Calculated properties

With MACE-MPA-0 (machine-learned potential), we obtain for hexagonal Ba-Ni-Li compound BaNi₃Li₂ [P6/mmm, hexagonal] a lowest optical phonon at the zone centre (negative if imaginary) of 18.86 cm⁻¹.
With r2SCAN+D3(BJ), we obtain for tetragonal Ba₂SiO₄ (barium orthosilicate) [I4/mmm, tetragonal] a lowest optical phonon at the zone centre (negative if imaginary) of -240.9 cm⁻¹, a mean electronic relative permittivity of 3.965, a long-wavelength refractive index (mean over directions) of 1.991 and a birefringence (extraordinary less ordinary index) of -0.037. As measured, Ba2SiO4 (Pnma) has a refractive index of 1.81 (at 589 nm, least principal value).
With r2SCAN, we obtain for tetragonal FeAu₂Sb (iron gold antimonide) [I4/mmm, tetragonal] (remark: not the ground state) a lowest optical phonon at the zone centre (negative if imaginary) of -33.91 cm⁻¹.
With HSE06+D3(BJ), we obtain for 2H-vanadium disulfide a lowest optical phonon at the zone centre (negative if imaginary) of 41.89 cm⁻¹.
With optB88-vdW, we obtain for CdI2-type silicon disulfide a lowest optical phonon at the zone centre (negative if imaginary) of 225.4 cm⁻¹.
Calculations on tetragonal K₂GaH₅ (potassium gallium hydride) [P4/mmm, tetragonal] with r2SCAN yield a lowest optical phonon at the zone centre (negative if imaginary) of 74.11 cm⁻¹, a mean electronic relative permittivity of 3.293 and a long-wavelength refractive index (mean over directions) of 1.815.
Calculations on trigonal Pt-Au-Cu compound Pt₃Au₂Cu [P3̄m1, trigonal] with PBEsol yield a lowest optical phonon at the zone centre (negative if imaginary) of 30.56 cm⁻¹.
With HSE06+D3, we obtain for rhombohedral H₆O₂ICl [R3m, rhombohedral] (-1% (0001) biaxial strain) a lowest optical phonon at the zone centre (negative if imaginary) of 56.70 cm⁻¹.